First-principles data

- Sn2ZnBeAs4 (I-4, no. 82): HSE06 unit-cell volume (Z = 2) 379.5 Å³, volume per atom 23.72 Å³
- TeSe (P4/mmm, no. 123): PET-OMAD-S (machine-learned potential) unit-cell volume (Z = 1) 52.48 Å³, volume per atom 26.24 Å³
- Cu2Cs2GeTe4 (Ibam, no. 72): r²SCAN unit-cell volume 1215 Å³, number of atoms in the cell 36
- Ag3RhLa4 (Pmm2, no. 25): r²SCAN+D3(BJ) unit-cell volume 215.6 Å³, number of formula units Z 1
- Zn6MgO7 (C2/m, no. 12): LDA unit-cell volume 258.6 Å³, number of atoms in the cell 28, volume per atom 9.235 Å³
- Ni2TiSi2 (Fmmm, no. 69): MS-B86bl unit-cell volume 255.7 Å³, number of atoms in the cell 20
- Y4Se3SCl4 (Fmm2, no. 42): HSE06+D3(BJ) unit-cell volume (48 atoms) 1294 Å³
- Mo6WC7 (P-6m2, no. 187): MACE-MPA-0 (machine-learned potential) unit-cell volume 143.8 Å³, number of atoms in the cell 14
- Bi2CsF7 (Cmmm, no. 65): r²SCAN unit-cell volume 392.9 Å³, number of atoms in the cell 20
- TaNb3Au (Cm): PBEsol unit-cell volume 174.7 Å³, number of atoms in the cell 10
- Np2AsTe (R-3m, no. 166): PBE unit-cell volume (hexagonal axes) 329.6 Å³, number of formula units Z 3
- BaSrSbI (R3m): optB88-vdW unit-cell volume (hexagonal axes, 12 atoms) 519.3 Å³
- CrRb3O8 (I-42m, no. 121): SevenNet-0+D3(BJ) (machine-learned potential) unit-cell volume (Z = 2) 381.1 Å³
- Hf2VN4 (P63/mmc): r²SCAN unit-cell volume (14 atoms) 162.5 Å³
- CdZn2BeSe4 (P-42m, no. 111): PET-OMAD-S+D3(BJ) (machine-learned potential) unit-cell volume 171.9 Å³, number of atoms in the cell 8
- MnScSi2 (Pmmn, no. 59): r²SCAN unit-cell volume 246.1 Å³, number of atoms in the cell 16
- Hg2Cd3MgS6 (P3m1, no. 156): PBEsol unit-cell volume (Z = 1) 294.8 Å³, volume per atom 24.57 Å³
- Al2In2PAs3 (R3m, no. 160): BEEF-vdW unit-cell volume (hexagonal axes) 623.5 Å³, number of atoms in the cell 24
- Mn2TeO6 (P4_2/mnm, no. 136): r²SCAN+U unit-cell volume (18 atoms) 197.3 Å³
- SnGe3STe3 (Pm, no. 6): HSE06 unit-cell volume 222.2 Å³, number of formula units Z 1
- AlBaGeH (P3m1, no. 156): LDA unit-cell volume 80.39 Å³, number of atoms in the cell 4, volume per atom 20.10 Å³
- wurtzite ZnS: PET-OMAD-S (machine-learned potential) unit-cell volume 76.91 Å³, number of formula units Z 2, volume per atom 19.23 Å³
- Mg4Se3S (Pm-3m, no. 221): PBEsol unit-cell volume (8 atoms) 156.1 Å³
- SnSi11 (Cm, no. 8): r²SCAN unit-cell volume (24 atoms) 550.8 Å³